DFT results

Calculations on Y6SnSe3S2 (C2/m) with r2SCAN meta-GGA yield an interband imaginary permittivity ε″ at 3 eV of 5.2 and an interband imaginary permittivity ε″ at 5 eV of 6.8.
Calculations on Sr2Zn15Ga2 (R-3m) with r2SCAN meta-GGA yield an interband imaginary permittivity ε″ at 0.5 eV of 114, an interband imaginary permittivity ε″ at 0.75 eV of 79, an interband imaginary permittivity ε″ at 1 eV of 64, an interband imaginary permittivity ε″ at 1.25 eV of 51, an interband imaginary permittivity ε″ at 1.5 eV of 45 and an interband imaginary permittivity ε″ at 2 eV of 38.
With r2SCAN meta-GGA, we obtain for Mg2Co (I4/mcm) an interband imaginary permittivity ε″ at 3 eV of 17 and an interband imaginary permittivity ε″ at 5 eV of 3.5.
With r2SCAN meta-GGA, we obtain for Mo2RhPd (P4/mmm) an interband imaginary permittivity ε″ at 0.5 eV of 98, an interband imaginary permittivity ε″ at 0.75 eV of 55, an interband imaginary permittivity ε″ at 1 eV of 54, an interband imaginary permittivity ε″ at 1.25 eV of 60, an interband imaginary permittivity ε″ at 1.5 eV of 47 and an interband imaginary permittivity ε″ at 2 eV of 38.
Calculations on YPtSi (P-6m2) with r2SCAN meta-GGA yield an interband imaginary permittivity ε″ at 0.5 eV of 5.8, an interband imaginary permittivity ε″ at 0.75 eV of 24, an interband imaginary permittivity ε″ at 1 eV of 29, an interband imaginary permittivity ε″ at 1.25 eV of 22, an interband imaginary permittivity ε″ at 1.5 eV of 17 and an interband imaginary permittivity ε″ at 2 eV of 10.
Calculations on YMg2Zn10 (Fmmm) with r2SCAN meta-GGA yield an interband imaginary permittivity ε″ at 3 eV of 15 and an interband imaginary permittivity ε″ at 5 eV of 3.6.
Calculations on Y3RuIr2In2Sn (Amm2) with r2SCAN meta-GGA yield an interband imaginary permittivity ε″ at 0.5 eV of 84, an interband imaginary permittivity ε″ at 0.75 eV of 64, an interband imaginary permittivity ε″ at 1 eV of 32, an interband imaginary permittivity ε″ at 1.25 eV of 24, an interband imaginary permittivity ε″ at 1.5 eV of 23 and an interband imaginary permittivity ε″ at 2 eV of 16.
Calculations on ScCuZn3 (P2_1/m) with r2SCAN meta-GGA yield an interband imaginary permittivity ε″ at 0.5 eV of 100, an interband imaginary permittivity ε″ at 0.75 eV of 61, an interband imaginary permittivity ε″ at 1 eV of 46, an interband imaginary permittivity ε″ at 1.25 eV of 31, an interband imaginary permittivity ε″ at 1.5 eV of 23 and an interband imaginary permittivity ε″ at 2 eV of 18.